Simulation summary

Crystal  Symmetry  Method  Result
In3AlP4  Amm2  PET-OMAD-S (machine-learned potential)  conventional cell volume 385.2 Å³; number of formula units Z 2
MnO2  P42nm  DFT-PBE  conventional cell volume (Z = 2) 57.13 Å³